r2SCAN with the gap of HSE06, with independent particles predicts that Sr<sub>3</sub>MgSi<sub>2</sub>O<sub>8</sub> [C2/c] has a k (film, λ = 193 nm) of 0.00 and an index of refraction of the film at 193 nm of 1.95. DFT (r2SCAN) predicts that BaAg<sub>3</sub>P [P6<sub>3</sub>/mmc] has a formation energy of -0.2 eV/atom. r2SCAN+rVV10 gives Cs2PdCl4 [P4/mmm] a CBM effective mass of 1.60 mₑ. DFT (r2SCAN) predicts that MgCoRhAl [F-43m] has a L* (CIELAB colour) of 84, a CIELAB a* (+ red, − green) of -3, a yellowness (b*) of 10 and a C*<sub>ab</sub> of 10. DD-r2SCANH gives AgNCO [Cm] a calculated electronic band gap of 5.0 eV. HSE06 + SOC predicts that the Si<sub>0.125</sub>Ge<sub>0.875</sub>–In<sub>0.0625</sub>Al<sub>0.0625</sub>Ga<sub>0.875</sub>As heterointerface, (110) orientation, at the in-plane lattice constant of GaAs has a valence band offset ΔE<sub>v</sub> (positive if lower in In<sub>0.0625</sub>Al<sub>0.0625</sub>Ga<sub>0.875</sub>As) of 0.510 eV, a calculated band gap E<sub>g</sub> of Si<sub>0.125</sub>Ge<sub>0.875</sub> of 0.764 eV and a calculated band gap E<sub>g</sub> of In<sub>0.0625</sub>Al<sub>0.0625</sub>Ga<sub>0.875</sub>As of 1.27 eV. the RPA on formation and cohesion (on r2SCAN's orbitals) predicts that ruthenarsenite (RuAs) (remark: from grey As) has a RPA formation energy of -0.31 eV/atom. hybrid DFT (HSE06) predicts that CoRh2Ir9 [P4/mmm] has a calculated electronic band gap of 0.0 eV. r2SCAN+U+rVV10 predicts that NaLiCoCl4 [C2] has a distance to the convex hull of 64 meV/atom and a ρ of 2.46 g/cm³. DFT (r2SCAN) predicts that Ti<sub>2</sub>NbCN<sub>2</sub> [P6<sub>3</sub>mc] has an atomic volume of 10 A^3/atom. r2SCAN with the coupling to phonons gives LiBe<sub>3</sub>Al<sub>4</sub>B<sub>4</sub> [P-43m] (spin-orbit: if heavy) a Sommerfeld coefficient γ (r2SCAN, SOC-corrected where applicable) of 5.06 mJ/(mol K²). r2SCAN + SOC gives electrons in 6R-PbI2 [R-3m] a thermoelectric power (TEP) at 900 K with doping of 1e+18 per cubic centimetre of -602 μV/K, a thermoelectric power (TEP) at 900 K with doping of 1e+19 per cubic centimetre of -404 μV/K, a thermoelectric power (TEP) at 900 K with doping of 1e+20 per cubic centimetre of -212 μV/K and a thermoelectric power (TEP) at 900 K with doping of 1e+21 per cubic centimetre of -56 μV/K. GW (G0W0@r2SCAN) predicts that CaNb2O6 [Pbcn] has a calculated direct gap E<sub>g</sub>^dir of 5.89 eV, a quasiparticle weight at the valence band maximum of 0.76, a CBM quasiparticle weight Z of 0.79, a calculated band gap including spin-orbit coupling of 5.79 eV and a calculated minimum vertical band gap in the presence of SOC of 5.89 eV. hybrid DFT (HSE06) gives Ir substituting for Al in ZnAl2O4 spinel [Fd-3m] (1 in 8) a calculated largest spacing between adjacent energy levels near the Fermi level of 3.758 eV and a calculated gap between the highest occupied and lowest unoccupied levels of 3.758 eV. DFT (r2SCAN) predicts that LiF [Fm-3m] has a Li root mean square displacement (1D RMSD) at 298 K of 0.107 angstrom and a F root mean square displacement (1D RMSD) at 298 K of 0.087 angstrom. DFT (r2SCAN) gives La<sub>3</sub>Rh<sub>2</sub>Pd<sub>2</sub>Sn<sub>4</sub> [Immm] a formation energy of -0.9 eV/atom. DFT (PBEsol) gives V<sub>3</sub>Cu<sub>2</sub> [I4/mmm] an electronic DOS in a window of about ±0.2 eV centered on the Fermi energy of 0.733 states/eV per atom. rVV10 predicts that Tl2Ba2CaCu2O8 [I4/mmm] has a site-resolved spin magnetic moment of Cu of 0.00 μ_B. r2SCAN+rVV10 shifted to the HSE06 gap gives Fr<sub>4</sub>CrTe<sub>4</sub> [I-42m] a static index of refraction (electronic only) of 2.35, an ε<sub>inf</sub> of 5.54, a refractive index at a wavelength of 589 nm of 2.20, a Δn (long-wavelength limit) of 0.016, a birefringence Δn at 589 nm of 0.058 and a direct absorption onset at α = 1 μm⁻¹ of 1.29 eV. DFT (r2SCAN) predicts that AgIrS<sub>2</sub> [R3m] has a formation energy of -0.3 eV/atom. r2SCAN+rVV10 predicts that C<sub>2</sub>H<sub>8</sub>Br<sub>3</sub>CdN [P2<sub>1</sub>/c] has a stiffness coefficient c<sub>11</sub> of 16.7 GPa, a stiffness coefficient c<sub>12</sub> of 10.7 GPa, a stiffness coefficient c<sub>13</sub> of 13.5 GPa, a stiffness coefficient c<sub>22</sub> of 17.1 GPa, a stiffness coefficient c<sub>23</sub> of 10.7 GPa and a stiffness coefficient c<sub>33</sub> of 40.9 GPa. DFT (r2SCAN) gives CdZnS2 [Pmc21] a distance to the convex hull of 13 meV/atom, an E<sub>coh</sub> per atom of 3.00 eV/atom and a ρ of 4.50 g/cm³. DFT (r2SCAN) predicts that Ca<sub>2</sub>PtAl<sub>4</sub>Ge<sub>2</sub> [I4/mmm] has an average Ca Bader charge of 1.34 e, an average Pt Bader charge of -4.93 e, an average Al Bader charge of 1.75 e and an average Ge Bader charge of -2.37 e. DFT (r2SCAN) predicts that Ca<sub>2</sub>Co<sub>2</sub>Sn<sub>2</sub>C [C2/m] has a stiffness coefficient c<sub>44</sub> of 29.1 GPa, a stiffness coefficient c<sub>55</sub> of 40.2 GPa, a stiffness coefficient c<sub>66</sub> of 45.7 GPa, a stiffness coefficient c<sub>15</sub> of 3.3 GPa, a stiffness coefficient c<sub>25</sub> of 7.3 GPa and a stiffness coefficient c<sub>35</sub> of 5.5 GPa.